## ThCr2Si2-type BaRu2As2
DFT-r2SCAN results
unit-cell volume: 215.1 Å³
number of atoms in the cell: 10
volume per atom: 21.51 Å³

## orthorhombic V4W4Sn (No. 44)
DFT-r2SCAN results
cell volume V (18 atoms): 275.8 Å³

## monoclinic CuGa3P2S2 (No. 6)
DFT-r2SCAN results
conventional cell volume: 156.2 Å³
number of formula units Z: 1

## tetragonal Sc2Pt4Cu2B (No. 139)
SevenNet-0 (machine-learned potential) results
volume of the conventional unit cell: 264.9 Å³
number of atoms in the cell: 18

## Zr2CoGa2 (C2/m)
DFT-r2SCAN results
cell volume V: 345.4 Å³
number of atoms in the cell: 20

## rhombohedral HgZnSeTe (No. 160)
Stillinger-Weber (force field) results
unit-cell volume (hexagonal axes): 338.7 Å³
number of atoms in the cell: 12

## CdPb2As2 (R-3m)
rVV10 results
cell volume (hexagonal axes): 422.6 Å³
number of atoms in the cell: 15
volume per atom: 28.17 Å³

## tetragonal ZnP2 (zinc diphosphide) (No. 98)
SOGGA results
unit-cell volume (12 atoms): 212.2 Å³

## tetragonal GeO2 (germanium dioxide) (No. 141)
DFT-PBE results
unit cell volume (Z = 4): 130.2 Å³

## tetragonal In3As2Sb (No. 119)
AM05 results
unit cell volume (Z = 2): 366.8 Å³

## monoclinic MoReS4 (No. 8)
PBE+D3(BJ) results
cell volume V (Z = 2): 203.9 Å³
volume per atom: 16.99 Å³

## trigonal Cs2NaBiBr6 (No. 164)
r2SCAN+rVV10 results
cell volume (10 atoms): 358.1 Å³
volume per atom: 35.81 Å³

## cubic Te (tellurium) (No. 221)
LAK results
unit cell volume: 33.97 Å³
number of atoms in the cell: 1
volume per atom: 33.97 Å³

## Sr3Al2Ge4 (C2/m)
DFT-PBEsol results
unit cell volume (18 atoms): 430.1 Å³

## triclinic C9H12CuN4O6 (No. 2)
r2SCAN+rVV10 results
volume of the unit cell (64 atoms): 599.0 Å³

## RbCsMg2F6 (P4/mmm)
PET-MAD-S 1.6 (machine-learned potential) results
conventional cell volume (10 atoms): 140.8 Å³

## Tl2Hf5N4 (R-3m)
DFT-r2SCAN results
unit-cell volume (hexagonal axes, 33 atoms): 492.7 Å³
volume per atom: 14.93 Å³

## monoclinic Ca2LaLuCu2Se6 (No. 6)
DFT-HSE06 results
volume of the unit cell (Z = 1): 298.2 Å³

## rhombohedral aluminum carbide
HSEsol results
cell volume V (hexagonal axes, Z = 3): 237.3 Å³

## trigonal HgAs2O6 (No. 162)
revPBE results
unit-cell volume: 111.6 Å³
number of atoms in the cell: 9

## Mg3AsSb (Pmm2)
DFT-PBE results
unit cell volume: 134.8 Å³
number of formula units Z: 1

## AsSI (Pnma)
r2SCAN+D3(BJ) results
unit-cell volume (12 atoms): 329.3 Å³

## tetragonal TiZrN2 (No. 123)
PET-OMAD-S (machine-learned potential) results
unit cell volume: 42.61 Å³
number of atoms in the cell: 4

## orthorhombic In4Te3 (tetraindium tritelluride) (No. 58)
BLYP results
remark: it relaxed far from the starting structure
volume of the conventional unit cell: 1106 Å³
number of atoms in the cell: 28